Computed values

At the r2SCAN+rVV10 level, the (0 2 1) surface plane of O4SeTe in Pbam, #55 shows a valence band maximum below the vacuum level of 7.56 eV.